Calculated properties

Q: What does PET-OMat-S (machine-learned potential) give for Pd3V (No. 221)?
A: The cell volume V is 59.15 Å³, the number of formula units Z is 1 and the volume per atom is 14.79 Å³.

Task: estimate the DFT (r2SCAN) result for Cu2Ni5Ta (No. 139).
Answer: cell volume 182.9 Å³ and number of atoms in the cell 16

Q: What does DFT (PBEsol) give for AgPt2Zn (No. 47)?
A: The volume of the unit cell (Z = 1) is 59.64 Å³.

Q: What does DFT (r2SCAN) give for B2 CuSc (No. 221)?
A: The cell volume V is 33.86 Å³ and the number of atoms in the cell is 2.

Q: What does DFT (r2SCAN) give for Sr3Mo2Al3 (Cmcm)?
A: The unit cell volume is 4904 Å³ and the number of atoms in the cell is 160.

Q: What does DFT (r2SCAN) give for Ca2GaO6Pa (No. 14)?
A: The cell volume V is 256.0 Å³, the number of atoms in the cell is 20 and the volume per atom is 12.80 Å³.

Task: estimate the MACE-MPA-0 (machine-learned potential) result for As2Na5Rb (No. 71).
Answer: unit-cell volume 518.4 Å³, number of formula units Z 2 and volume per atom 32.40 Å³

Q: What does DFT (r2SCAN) give for N8Sc5Ta2 (No. 71)?
A: The unit cell volume (Z = 2) is 351.6 Å³ and the volume per atom is 11.72 Å³.

Task: estimate the DFT (r2SCAN) result for Al2MnSn (No. 136).
Answer: volume of the unit cell (16 atoms) 291.0 Å³ and volume per atom 18.19 Å³

Q: What does GFN1-xTB (tight binding) give for C4Si3V (No. 156)?
A: The conventional cell volume is 177.6 Å³, the number of atoms in the cell is 16 and the volume per atom is 11.10 Å³.

Task: estimate the hybrid DFT (HSE06) result for palmierite-type Ba3O8V2.
Answer: unit cell volume (hexagonal axes, 39 atoms) 620.7 Å³ and volume per atom 15.92 Å³

Task: estimate the DFT (PBE) result for GePd6Si2 (No. 174).
Answer: volume of the unit cell 133.0 Å³ and number of formula units Z 1